{"compound": "Li2AgNpCl8", "space_group": "P-1", "method": "r2SCAN+U", "unit cell volume [Å³]": 320.6, "number of formula units Z": 1}
{"compound": "MoPtS4", "space_group": "C2/m", "method": "r2SCAN+rVV10", "unit cell volume (Z = 2) [Å³]": 225.5}
{"compound": "Ca3Mg2Rh", "space_group": "C2/c", "method": "r2SCAN", "unit cell volume (24 atoms) [Å³]": 653.8}
{"compound": "AgAu2Al3In", "space_group": "Amm2", "method": "PET-OMAD-S (machine-learned potential)", "unit cell volume (28 atoms) [Å³]": 489.5, "volume per atom [Å³]": 17.48}
{"compound": "rutile WO2", "space_group": "P4_2/mnm", "method": "PBEsol", "unit cell volume [Å³]": 65.89, "number of formula units Z": 2}
{"compound": "InSiS3", "space_group": "C2/m", "method": "r2SCAN+D3(BJ)", "unit cell volume (20 atoms) [Å³]": 442.3}
{"compound": "Ga7P4Sb3", "space_group": "R3m", "method": "PBEsol", "unit cell volume (hexagonal axes) [Å³]": 989.5, "number of formula units Z": 3}
{"compound": "Ta3Cu2Al4", "space_group": "C2/m", "method": "PBEsol", "unit cell volume (18 atoms) [Å³]": 270.8}
{"compound": "BaInGe", "space_group": "Pnma", "method": "GAM", "unit cell volume (Z = 4) [Å³]": 389.2, "volume per atom [Å³]": 32.43}
{"compound": "Ba4Cu4Sn19", "space_group": "I-43m", "method": "r2SCAN+rVV10", "unit cell volume [Å³]": 1592, "number of atoms in the cell": 54}
{"compound": "Pd2Ni2SnGe", "space_group": "C2/m", "method": "HSE06", "unit cell volume [Å³]": 351.2, "number of formula units Z": 4}
{"compound": "K2CN2", "space_group": "C2/m", "method": "PET-MAD-S 1.6 (machine-learned potential)", "unit cell volume (10 atoms) [Å³]": 179.2}